With r2SCAN + spin-orbit coupling, we obtain for CsH6IrZn (space group P312, #149) a r2SCAN band gap with spin-orbit coupling of 2.97 eV. With r2SCAN + spin-orbit coupling, we obtain for C2H6AlF4N5 (space group Fdd2, #43) a r2SCAN band gap with spin-orbit coupling of 4.74 eV. Calculations on Ag2AlAsS4 (space group P1, #1) with r2SCAN + spin-orbit coupling yield a r2SCAN band gap with spin-orbit coupling of 1.74 eV. With r2SCAN + spin-orbit coupling, we obtain for AtCd (space group P-3m1, #164) a r2SCAN band gap with spin-orbit coupling of 0.77 eV. Calculations on Zr2RuPtBi2 (space group I-42d) with r2SCAN + spin-orbit coupling yield a r2SCAN band gap with spin-orbit coupling of 0.80 eV. With r2SCAN + spin-orbit coupling, we obtain for PSrTe3 (space group P21/c, #14) a r2SCAN band gap with spin-orbit coupling of 1.37 eV. Calculations on KZn2AsH2 (space group P21/m) with r2SCAN + spin-orbit coupling yield a r2SCAN band gap with spin-orbit coupling of 2.11 eV. With r2SCAN + spin-orbit coupling, we obtain for SrPo(BO3)2 (space group R-3) a r2SCAN band gap with spin-orbit coupling of 3.09 eV. With r2SCAN + spin-orbit coupling, we obtain for HgI3Li (space group Cmc21, #36) a r2SCAN band gap with spin-orbit coupling of 1.85 eV. With r2SCAN + spin-orbit coupling, we obtain for Sb2Se3 (space group C2/m, #12) a r2SCAN band gap with spin-orbit coupling of 0.55 eV. In experiments on Sb2Se3 (orthorhombic, Pnma), the band gap is 1.2 eV (0 K, approximate). With r2SCAN + spin-orbit coupling, we obtain for HKO5Si2 (space group Pnma, #62) a r2SCAN band gap with spin-orbit coupling of 5.82 eV. With r2SCAN + spin-orbit coupling, we obtain for C12H20N2O2 (space group P-1, #2) a r2SCAN band gap with spin-orbit coupling of 2.17 eV. With r2SCAN + spin-orbit coupling, we obtain for C8H8CaO8 (space group P-1) a r2SCAN band gap with spin-orbit coupling of 2.38 eV. Calculations on AuLaO (space group R-3m, #166) with r2SCAN + spin-orbit coupling yield a r2SCAN band gap with spin-orbit coupling of 0.79 eV. Calculations on In2S3 (space group C2/m, #12) with r2SCAN + spin-orbit coupling yield a r2SCAN band gap with spin-orbit coupling of 0.93 eV. Experimentally, In2S3 (β, I41/amd) has a band gap of 2.1 eV (indirect). Calculations on BaF6Sn2 (space group C2/c, #15) with r2SCAN + spin-orbit coupling yield a r2SCAN band gap with spin-orbit coupling of 3.72 eV. Calculations on Mg5Te4S (space group I-4m2) with r2SCAN + spin-orbit coupling yield a r2SCAN band gap with spin-orbit coupling of 2.57 eV. With r2SCAN + spin-orbit coupling, we obtain for AlBa2ScTe5 (space group Cmc21, #36) a r2SCAN band gap with spin-orbit coupling of 1.02 eV. Calculations on AgGeTe3 (space group Cc) with r2SCAN + spin-orbit coupling yield a r2SCAN band gap with spin-orbit coupling of 0.59 eV. Calculations on BrCl2CuLi2 (space group Cmc21, #36) with r2SCAN + spin-orbit coupling yield a r2SCAN band gap with spin-orbit coupling of 2.78 eV.